DFT results

Sr₂CdAs₂ [Cmc2₁] by r²SCAN+rVV10 => vibrational free energy at 50 K 22 meV atom⁻¹, vibrational free energy at 100 K 16 meV atom⁻¹, vibrational free energy at 200 K -10 meV atom⁻¹, vibrational free energy at 298 K -47 meV atom⁻¹, vibrational free energy at 600 K -204 meV atom⁻¹, vibrational free energy at 1000 K -473 meV atom⁻¹